First-principles data

| Compound | Space group | Case | Theory | Remark | Result | experiment |
|---|---|---|---|---|---|---|
| trigonal Hg3SnO2F6 | P-3m1 | - | r²SCAN+rVV10 | - | occupation n_5d per Hg atom 9.8; DOS-weighted average of E − E_VBM over occupied Hg 5d states -4.34 eV; occupation n_5s per Sn atom 0.5; DOS-weighted average of E − E_VBM over occupied Sn 5s states -6.87 eV; occupation n_5p per Sn atom 0.7; DOS-weighted average of E − E_VBM over occupied Sn 5p states -4.16 eV | - |
| triclinic Ag2Te2Se3 | P-1 | - | r²SCAN+rVV10 | - | color coordinate L* 79; colour parameter a* 0.00; CIELAB b* 0.00; CIELAB chroma C* 1 | - |
| hexagonal BaInSn | P6_3/mmc | - | DFT-r2SCAN | - | C11 71.4 GPa; C12 22.4 GPa; C13 25.4 GPa; C33 36.3 GPa; C44 29.6 GPa | - |
| I4/mmm ZrH2(101) deposited on F-43m BAs(111)B | - | - | r²SCAN+rVV10 | this method failed a lab check: work of separation | separation work 2.29 J/m^2 | - |
| RbYbI3 | Pnma | - | r²SCAN+rVV10 | - | DOS-weighted average of E − E_VBM over occupied I 5p states -4.29 eV | - |
| trigonal Cu3Rh2Pt | P3m1 | - | SevenNet-l3i5 (machine-learned potential) | - | minimum optical phonon frequency ω_min at the Γ point (imaginary modes negative) 47.77 cm⁻¹ | - |
| amorphous SiO2 on 4H-SiC | - | - | r²SCAN with hybrid band edges | a learned potential made the glass; this method failed a lab check: barrier for electrons | electron tunneling barrier 3.17 eV | the interface of SiO2 with SiC (4H): conduction band offset = 2.7 eV (SiO2's edge is the higher) |
| rhombohedral GaSn4Sb5 | R3m | - | r²SCAN+rVV10 | - | average electron effective mass 0.51 m_e | - |
| orthorhombic CuPSe | Pnma | - | DFT-r2SCAN | - | density of states within about 0.4 eV of the Fermi energy 0.187 states/eV per atom | - |
| cubic RbSm3F10 | Fm-3m | - | DFT-r2SCAN | 4f levels left out | pressure coefficient of the band gap dE_g/dP -11.7 meV/GPa; computed slope of Eg versus the natural logarithm of volume 1.05 eV; computed direct band gap deformation potential ∂Eg,dir/∂ln V 1.05 eV; inverse volume compressibility 89.8 GPa | - |
| chalcopyrite BeGeP2 | - | (213) slab | r²SCAN+rVV10 | may be polar | surface energy 1.45 J/m^2 | - |
| hexagonal Al2C | P6_3/mmc | no spin | DFT-r2SCAN | - | ΔEf -0.07 eV atom⁻¹ | - |
| LiAgInF6 | P42nm | - | DFT-r2SCAN | - | total magnetic moment per atom 0.00 μB/atom | - |
| K2Sn4Se5S3 | P1 | - | DFT-HSE06 | - | ρ 3.792 g/cm3; avg. NN distance rNN 2.575 Å; cell length a 6.550 Å; cell length b 7.439 Å; unit cell dimension c 9.965 Å; average distance between each Se atom and its closest neighbour 2.522 Å | - |
| Mg2Pt5ZnSi2 | P4/mbm | - | DFT-r2SCAN | - | absolute value of eQV_zz/h at the zinc nucleus 6.43 MHz; highest Zn NQR frequency 1.93 MHz; electric field gradient Vzz at Si -2.11 ×10²¹ V/m² | - |
| cubic Y3AlO | Pm-3m | - | DFT-r2SCAN | - | ΔEf -1.48 eV atom⁻¹ | - |